[r²SCAN+rVV10] Al3SbO6 [Cmc21]: unit-cell volume = 1384 Å³, number of atoms in the cell = 120
[r²SCAN+rVV10] thallium tin fluoride (TlSnF3) [Cc, #9]: conventional cell volume (20 atoms) = 378.0 Å³, volume per atom = 18.90 Å³
[MACE-MPA-0 (machine-learned potential)] aluminum tantalum niobium sulfide (Al2TaNbS8) [C2, #5]: volume of the unit cell = 670.1 Å³, number of formula units Z = 2
[r²SCAN] Pu2BrF4 [R-3m, #166]: volume of the conventional unit cell (hexagonal axes, Z = 3) = 363.3 Å³
[PBE+D3] LiCaGaAs2 [P3m1]: unit cell volume (5 atoms) = 105.4 Å³, volume per atom = 21.09 Å³
[r²SCAN] GeC2N4 [Pn-3m, #224]: unit cell volume = 321.7 Å³, number of formula units Z = 2, volume per atom = 22.98 Å³
[BEEF-vdW] intermetallic LaPtGa [Pnma, #62]: conventional cell volume = 268.0 Å³, number of formula units Z = 4
[r²SCAN] zinc molybdenum nitride (Zn3Mo2N4) [P6_3mc, #186]: volume of the conventional unit cell = 197.3 Å³, number of atoms in the cell = 18
[LDA] TlGaPAs [R3m]: volume of the conventional unit cell (hexagonal axes) = 290.6 Å³, number of formula units Z = 3
[r²SCAN] intermetallic ScCoIrAl [F-43m, #216]: unit-cell volume (Z = 4) = 228.6 Å³
[rVV10] PoTeSe4 [C2, #5]: cell volume = 708.5 Å³, number of formula units Z = 4
[r²SCAN+rVV10] cinnabar HgTe [P3121]: volume of the conventional unit cell = 186.0 Å³, number of atoms in the cell = 6, volume per atom = 31.00 Å³
[r²SCAN] InS [Pnnm]: unit-cell volume (8 atoms) = 198.8 Å³, volume per atom = 24.85 Å³
[r²SCAN+rVV10] C13H9NO6 [P-1, #2]: volume of the conventional unit cell (58 atoms) = 551.6 Å³
[r²SCAN+U+rVV10] MnNbP2O6 [P2_1/c, #14]: unit cell volume = 1022 Å³, number of atoms in the cell = 80, volume per atom = 12.77 Å³
[GGA-PBEsol] cadmium mercury telluride (Cd3HgTe4) [Amm2, #38]: unit cell volume = 579.9 Å³, number of formula units Z = 2, volume per atom = 36.24 Å³
[GGA-PBEsol] intermetallic WPt2 [P6/mmm, #191]: unit cell volume (Z = 1) = 45.45 Å³, volume per atom = 15.15 Å³
[PET-OMAD-S (machine-learned potential)] Y6AsSe5 [C2/m, #12]: volume of the unit cell = 555.5 Å³, number of atoms in the cell = 24, volume per atom = 23.15 Å³
[GGA-PBEsol] lithium niobium sulfide (Li3Nb2S11) [C2/c, #15]: volume of the conventional unit cell = 2861 Å³, number of atoms in the cell = 128
[GGA-PBEsol] mercury zinc selenide (Hg3ZnSe4) [Amm2, #38]: volume of the unit cell = 436.0 Å³, number of formula units Z = 2, volume per atom = 27.25 Å³
[GGA-PBE] CaTiO2S [P4/mmm]: unit cell volume = 75.09 Å³, number of atoms in the cell = 5
[r²SCAN] Rb2NpF6 [P-31m]: cell volume (Z = 1) = 197.1 Å³
[PBE0] Ba5(BO3)3Cl [C2221]: cell volume (Z = 4) = 1238 Å³
[rMS-RPBEl] scandium silver copper silicide (ScAgCuSi) [F-43m, #216]: volume of the conventional unit cell = 251.8 Å³, number of formula units Z = 4